DFT results

orthorhombic RuRhCo6 [Pmm2, No. 25], under biaxial strain of -2% in the (001) plane by PBEsol+DMFT -> Sommerfeld coefficient γ 94.16 mJ/(mol K²)
cubic AgPd4Sn [F-43m, No. 216], constrained to the AgCu4Sn lattice by PBEsol+DMFT -> Sommerfeld coefficient γ 6.816 mJ/(mol K²)
ZrTiAl6 [P-6m2] by PBEsol+DMFT -> Sommerfeld coefficient γ 14.712 mJ/(mol K²)
Co4PdNi [Amm2] by PBEsol+DMFT -> Sommerfeld coefficient γ 115.86 mJ/(mol K²)
IrPt2, thin (10-10)-oriented layer, ~12 Å thick ({211} of the parent cubic lattice), outermost Pt replaced by Ni by PBEsol+DMFT -> Sommerfeld coefficient γ 14.769 mJ/(mol K²)
tetragonal Sc2RuIn [P4/mmm, No. 123], 1.5 GPa by PBEsol+DMFT -> Sommerfeld coefficient γ 3.160 mJ/(mol K²)
Co2ZrSi2 [I4/mmm], -1.5% biaxial strain in the (100) plane by PBEsol+DMFT -> Sommerfeld coefficient γ 8.275 mJ/(mol K²)
hexagonal W3VSe8 [P-6m2, No. 187] by PBEsol+DMFT -> Sommerfeld coefficient γ 14.62 mJ/(mol K²)
tetragonal CrIr2Zn [P4/mmm, No. 123] by PBEsol+DMFT -> Sommerfeld coefficient γ 7.748 mJ/(mol K²)
tetragonal FeIr2Ni [I-4m2, No. 119] by PBEsol+DMFT -> Sommerfeld coefficient γ 33.984 mJ/(mol K²)
Pt4In, thin (100)-oriented layer, ~9 Å thick ({310} of the parent cubic lattice), outermost Pt replaced by Pd by PBEsol+DMFT -> Sommerfeld coefficient γ 10.985 mJ/(mol K²)
monoclinic RuCo2Ni [Cm, No. 8], (010) in-plane biaxial strain of +4.5%, no out-of-plane cell relaxation by PBEsol+DMFT -> Sommerfeld coefficient γ 50.68 mJ/(mol K²)
tetragonal HfFe2Al [P4/mmm, No. 123], P4/mmm-ordered, unlike-pair fraction 33% by PBEsol+DMFT -> Sommerfeld coefficient γ 19.556 mJ/(mol K²)
orthorhombic Fe2PdAl2B2 [Cmmm, No. 65] by PBEsol+DMFT -> Sommerfeld coefficient γ 35.861 mJ/(mol K²)
Nb6InGa [Pm-3], +1.2% uniaxial strain along [111] by PBEsol+DMFT (remark: doubtful: the cells may differ in a second way, such as a distortion that only some of them made, so their differences needn't come from the stated change) -> Sommerfeld coefficient γ 31.256 mJ/(mol K²)
tetragonal Hf2Pt2Co2ZnGa [P-4m2, No. 115], 6 GPa by PBEsol+DMFT -> Sommerfeld coefficient γ 22.640 mJ/(mol K²)